{"formula": "Zn₆S₃Te₂Se", "sg": "C2", "xc": "r2SCAN", "conventional cell volume (24 atoms) [Å³]": 549.7}
{"formula": "Rb2SrCdAs2", "sg": "P-4m2", "xc": "HSE06", "volume of the unit cell (6 atoms) [Å³]": 203.4}
{"formula": "ZrIrCo4", "sg": "F-43m", "xc": "r2SCAN", "cell volume V (24 atoms) [Å³]": 309.1, "volume per atom [Å³]": 12.88}
{"formula": "Ba₃In₃SnB₄N₄", "sg": "P3m1", "xc": "r2SCAN", "volume of the unit cell (Z = 1) [Å³]": 337.7}
{"formula": "Rb₃NaGe₄", "sg": "Cc", "xc": "r2SCAN", "unit-cell volume [Å³]": 1114, "number of atoms in the cell": 32}
{"formula": "LiH₅C₃O₄", "sg": "P2₁/c", "xc": "r2SCAN+rVV10", "cell volume V [Å³]": 434.2, "number of formula units Z": 4}
{"formula": "Ta₃Ni₄", "sg": "I4/mmm", "xc": "PET-OMat-S (machine-learned potential)", "unit cell volume (14 atoms) [Å³]": 195.5}
{"formula": "CdZn₅Te₆", "sg": "P3m1", "xc": "r2SCAN+rVV10", "conventional cell volume [Å³]": 349.8, "number of formula units Z": 1, "volume per atom [Å³]": 29.15}
{"formula": "Li₂NaAuO", "sg": "P4/mmm", "xc": "LDA", "conventional cell volume (Z = 1) [Å³]": 68.50, "volume per atom [Å³]": 13.70}
{"formula": "η2-AlCu", "sg": "C2/m", "xc": "PBEsol", "unit cell volume (Z = 10) [Å³]": 273.0}
{"formula": "η-AuSn₄", "sg": "Ccce", "xc": "PBEsol+D3(BJ)", "unit cell volume [Å³]": 476.4, "number of atoms in the cell": 20, "volume per atom [Å³]": 23.82}
{"formula": "Sr₂ZnOsO₆", "sg": "P4/mmm", "xc": "PET-OMat-S (machine-learned potential)", "unit cell volume [Å³]": 130.6, "number of atoms in the cell": 10}